First-principles data

## Ba2GaSn6 in Fm-3m
r2SCAN meta-GGA results
position of the reflectivity dip: 660 nm
R_min at the reflectivity dip: 60 %

## hexagonal YNi3Ga2 in P6/mmm
r2SCAN meta-GGA results
position of the reflectivity dip: 520 nm
R_min at the reflectivity dip: 36 %